Simulation summary

At the r²SCAN+U level, MnH2P2O7 (space group C2/c) shows a net moment of 0.00 μB/atom.
According to r2SCAN meta-GGA, tetragonal FeNi₅Zn₂ (space group I4/mmm) has a net moment of 0.00 μB/atom.
According to r2SCAN meta-GGA, CsCuAlF6 (space group C2) has a net moment of 0.11 μB/atom.
At the r2SCAN meta-GGA level, FeCoGaSi (space group F-43m) shows a net moment of 0.00 μB/atom.